Calculations on Y$_{4}$PoTe$_{3}$ in No. 221 with DFT (PBEsol) (remark: doubtful: the cell and its end members may not have kept one structure) yield a mixing energy relative to YPo and YTe in the Fm-3m structure of 8.009 meV atom⁻¹.